With r²SCAN, we obtain for Cr2ZrO5 (space group Cmcm) (remark: another spin order may be lower) a magnetic moment of 6.0 μB per formula unit. With r²SCAN, we obtain for CsMnFe3F12 (space group R3m) a magnetic moment of 0.00 μB per formula unit.